DFT results

DFT-r2SCAN predicts that V5W5Mo2 (space group C2/m) has a volume of the conventional unit cell of 353.5 Å³ and a number of atoms in the cell of 24.
AM05 predicts that VW (space group Pm-3m) has a volume of the conventional unit cell (Z = 1) of 28.49 Å³.
DFT-PBEsol predicts that PbCdSeTe (space group R3m) has a volume of the conventional unit cell (hexagonal axes, 12 atoms) of 331.4 Å³.
BEEF-vdW gives La2Ag2Al (space group Immm) a volume of the conventional unit cell (10 atoms) of 263.4 Å³.
r²SCAN+rVV10 predicts that NaZnPSe4 (space group I-4) has a volume of the conventional unit cell (Z = 2) of 377.6 Å³ and a volume per atom of 26.97 Å³.
DFT (LDA) predicts that zinc-blende cadmium selenide (space group F-43m) has a volume of the conventional unit cell of 216.1 Å³, a number of atoms in the cell of 8 and a volume per atom of 27.02 Å³.
SCAN0 predicts that BeCd2Se2Te (space group P3m1) has a volume of the conventional unit cell of 157.3 Å³ and a number of formula units Z of 1.
DFT-PBEsol gives CoPtGeSi (space group Pmn21) a volume of the conventional unit cell of 111.1 Å³ and a number of atoms in the cell of 8.
DFT-r2SCAN gives Ti8Si2C3N3 (space group P-3m1) a volume of the conventional unit cell (Z = 1) of 179.2 Å³ and a volume per atom of 11.20 Å³.
DFT-PBEsol predicts that SnSiO4 (space group Cmmm) has a volume of the conventional unit cell of 119.4 Å³ and a number of atoms in the cell of 12.
r²SCAN+D3(BJ)-ATM gives YScAl2N4 (space group C2/m) a volume of the conventional unit cell (Z = 2) of 169.7 Å³.
HSEsol gives monoclinic gallium sesquisulfide (space group Cc) a volume of the conventional unit cell (20 atoms) of 426.2 Å³ and a volume per atom of 21.31 Å³.
PET-MAD-S 1.6 (machine-learned potential) gives RbIF (space group I4/mmm) a volume of the conventional unit cell (12 atoms) of 363.2 Å³.
DFT-PBEsol predicts that Ru2Co2Pt3Ge2Si2 (space group P3m1) has a volume of the conventional unit cell (11 atoms) of 158.5 Å³.
MEAM (force field) predicts that B2 FeCo (space group Pm-3m) has a volume of the conventional unit cell of 23.36 Å³ and a number of atoms in the cell of 2.
rSCAN predicts that Ru3Cu2Al5 (space group P4/mmm) has a volume of the conventional unit cell of 132.0 Å³ and a number of atoms in the cell of 10.